Computed values

## fcc Cu
SevenNet-0 (machine-learned potential) results
cell volume: 47.15 Å³
number of atoms in the cell: 4
volume per atom: 11.79 Å³

## Mg3RuAu2 (P4/mmm, tetragonal)
PET-OMat-S (machine-learned potential) results
cell volume (6 atoms): 101.9 Å³

## γ-VH2
PBEsol results
cell volume: 72.94 Å³
number of atoms in the cell: 12

## Pt3In7 (Im-3m, cubic)
SevenNet-0 (machine-learned potential) results
cell volume (Z = 4): 888.1 Å³

## Ba4Ca5 (I4/mmm)
r2SCAN results
cell volume: 967.1 Å³
number of atoms in the cell: 18
volume per atom: 53.73 Å³

## SmBiW2O9 (Pnma, orthorhombic)
r2SCAN results
cell volume (Z = 4): 736.8 Å³
volume per atom: 14.17 Å³

## Na2HgSiS2Se2 (Fmm2)
HSE06 results
cell volume (32 atoms): 843.8 Å³
volume per atom: 26.37 Å³

## CeB4 (P4/mbm, tetragonal)
MACE-MPA-0 (a learned potential that was trained on PBE), at its own relaxed structure and not DFT's results
cell volume: 210.2 Å³
number of atoms in the cell: 20
volume per atom: 10.51 Å³

## NaMgZnBeScSe5 (Pm)
r2SCAN results
cell volume (20 atoms): 428.8 Å³

## CaLa2Zn (P4mm, tetragonal)
r2SCAN results
cell volume (4 atoms): 128.5 Å³
volume per atom: 32.13 Å³

## ZrMoAl (Amm2, orthorhombic)
r2SCAN results
cell volume (Z = 8): 428.9 Å³

## Au2Cu3AgIn8 (P1, triclinic)
PBEsol results
cell volume (14 atoms): 283.1 Å³

## LiScF4 (R-3m, rhombohedral)
PBE results
cell volume (hexagonal axes): 206.8 Å³
number of formula units Z: 3
volume per atom: 11.49 Å³

## ordered In0.5Al0.5As0.25Sb0.75 (P-4m2, tetragonal)
LDA results
cell volume (8 atoms): 238.1 Å³

## Nb3CuAu2Zn6 (Cmmm)
CHGNet 0.3.0 (machine-learned potential) results
cell volume: 376.9 Å³
number of atoms in the cell: 24
volume per atom: 15.71 Å³

## PdBF7 (P21, monoclinic)
r2SCAN results
cell volume (18 atoms): 260.3 Å³